Formula & Symmetry & Method & Result \\
\hline
Ruddlesden-Popper Zr$_{2}$Ba$_{3}$S$_{7}$ & I4/mmm & r2SCAN+rVV10 & electric field gradient V$_{zz}$ at Zr -1.31 ×10²¹ V/m²; η$_{Q}$(Zr) 0.00; magnitude of the Zr quadrupole coupling constant 5.57 MHz; highest Zr NQR frequency 1.67 MHz \\
antiperovskite InNi$_{3}$N & - & r2SCAN meta-GGA & N_3d(E$_{F}$) of Ni in states/(eV·Ni atom) 0.35; N_5s(E$_{F}$) of In in states/(eV·In atom) 0.048; N_5p(E$_{F}$) of In in states/(eV·In atom) 0.093; N_2p(E$_{F}$) of N in states/(eV·N atom) 0.23 \\